orthorhombic IrCo₃Ni (Imm2) (-1% biaxial strain in the (010) plane) was studied in PBEsol, where its maximum first-shell Ni–neighbour separation r_max equals 2.528 Å and its out-of-plane strain ε⊥ for the (010) orientation equals 1.067 %. Ca2NiN2 (C2/m) (+1% uniaxial strain along [010]) was studied in r2SCAN, where its maximum first-shell Ni–neighbour separation r_max equals 1.899 Å.